Computed values

At the r²SCAN level, NbTeS4 [No. 14] shows a polarization contrast in reflectance at 633 nm of 44 points.
At the GGA-PBEsol level, Rb20Ge5O4 [No. 23] (wavelength: 633, thickness: 10) shows a polarization contrast in reflectance at 633 nm of 12 points, an average 400–700 nm optical absorption per particle volume for a small spherical nanoparticle in water of 22.5 μm² per μm³, an average 700–1350 nm optical absorption per particle volume for a small spherical nanoparticle in water of 35.4 μm² per μm³ and an average interband ε2 from 800 to 2500 nm of 6.2.